DFT results

## Lu2Pd2In (P4/mbm)
r²SCAN results
first-neighbor distance r(Pd–Pd): 2.77 angstrom
closest Lu–Pd contact distance: 2.80 angstrom
closest Pd–In contact distance: 3.00 angstrom

## SmYGeBr₂ (P3m1)
r²SCAN+rVV10 results
closest Y–Ge contact distance: 2.88 angstrom
closest Sm–Ge contact distance: 2.91 angstrom
closest Y–Br contact distance: 2.96 angstrom
closest Sm–Br contact distance: 3.00 angstrom

## Rh3PbH (Pm-3m)
r²SCAN results
closest Rh–H contact distance: 2.01 angstrom
closest Rh–Pb contact distance: 2.85 angstrom

## Ba₂CaReO₆ (P1̄)
r²SCAN results
closest Re–O contact distance: 1.92 angstrom
closest Ca–O contact distance: 2.28 angstrom
closest Ba–O contact distance: 2.84 angstrom

## Ba₂MnHfTe₅ (Cmc2₁)
r²SCAN+rVV10 results
closest Mn–Te contact distance: 2.64 angstrom
closest Hf–Te contact distance: 2.85 angstrom
closest Ba–Te contact distance: 3.38 angstrom

## Na₃MnCr₃Se₈ (R3̄m)
r²SCAN results
closest Mn–Se contact distance: 2.53 angstrom
closest Cr–Se contact distance: 2.55 angstrom
closest Na–Se contact distance: 2.96 angstrom

## CaY₂Ag₃In₃ (Amm2)
r²SCAN results
closest Ag–In contact distance: 2.85 angstrom
closest Y–Ag contact distance: 3.09 angstrom
closest Ca–Ag contact distance: 3.11 angstrom

## Ca2NiRuSn4 (Amm2)
r²SCAN results
closest Ni–Sn contact distance: 2.66 angstrom
closest Ru–Sn contact distance: 2.72 angstrom
closest Ca–Ni contact distance: 3.03 angstrom
closest Ca–Ru contact distance: 3.03 angstrom

## Sr2TbCu2GaO7 (Ima2)
r²SCAN+U results
closest Ga–O contact distance: 1.83 angstrom
closest Cu–O contact distance: 1.93 angstrom
closest Tb–O contact distance: 2.37 angstrom
closest Sr–O contact distance: 2.46 angstrom

## ScPd2Pb (Fm-3m)
r²SCAN results
closest Pd–Pb contact distance: 2.87 angstrom
closest Sc–Pd contact distance: 2.87 angstrom

## SrZn₂Sn₂ (I4/mmm)
r²SCAN results
first-neighbor distance r(Zn–Zn): 2.42 angstrom
closest Zn–Sn contact distance: 2.83 angstrom
closest Sr–Zn contact distance: 3.47 angstrom

## C15H12N4O4S (P-1)
r²SCAN+rVV10 results
closest H–N contact distance: 1.03 angstrom
closest C–H contact distance: 1.08 angstrom
closest H–O contact distance: 1.12 angstrom
closest C–O contact distance: 1.23 angstrom
closest O–N contact distance: 1.23 angstrom
closest C–N contact distance: 1.33 angstrom

## Ti₂NiGa₂ (P4/mbm)
r²SCAN results
closest Ni–Ga contact distance: 2.36 angstrom
closest Ti–Ga contact distance: 2.58 angstrom

## Rb3PaGe2Se6 (C2/m)
r²SCAN+rVV10 results
closest Pa–Se contact distance: 2.79 angstrom
closest Ge–Se contact distance: 2.86 angstrom
closest Rb–Se contact distance: 3.39 angstrom

## BaVMoO₆ (C2)
r²SCAN+U results
closest V–O contact distance: 1.85 angstrom
closest Mo–O contact distance: 1.86 angstrom
closest Ba–O contact distance: 2.71 angstrom

## Eu3BiV4O16 (C222)
r²SCAN results
closest V–O contact distance: 1.71 angstrom
closest Eu–O contact distance: 2.36 angstrom
closest Bi–O contact distance: 2.39 angstrom

## C₅H₉Br₄FeN₂ (P2₁)
r²SCAN+rVV10 results
closest H–C contact distance: 1.08 angstrom
closest N–C contact distance: 1.33 angstrom
closest Fe–Br contact distance: 2.33 angstrom

## Sr₃Fe₂GaO₉ (P3̄m1)
r²SCAN+U results
closest Fe–O contact distance: 1.88 angstrom
closest Ga–O contact distance: 1.96 angstrom
closest Sr–O contact distance: 2.71 angstrom

## PdAs (Pnma)
r²SCAN results
closest Pd–As contact distance: 2.56 angstrom

## AgPuF₅ (C2/c)
r²SCAN results
closest Pu–F contact distance: 2.12 angstrom
closest Ag–F contact distance: 2.33 angstrom

## Ag₂MnF₈ (C2/m)
r²SCAN+U results
closest Mn–F contact distance: 1.81 angstrom
closest Ag–F contact distance: 2.03 angstrom

## Ti₂Cr₃Si (P6₃/mmc)
r²SCAN results
first-neighbor distance r(Cr–Cr): 2.30 angstrom
closest Cr–Si contact distance: 2.47 angstrom
closest Ti–Si contact distance: 2.80 angstrom

## Sr2CaBiP (P4/mmm)
r²SCAN+rVV10 results
closest Ca–P contact distance: 2.70 angstrom
closest Sr–P contact distance: 2.87 angstrom
closest Sr–Bi contact distance: 3.94 angstrom